First-principles data

DFT (r2SCAN) gives Na3VO4 in Pmn21 a conventional cell volume of 235.2 Å³ and a number of atoms in the cell of 16.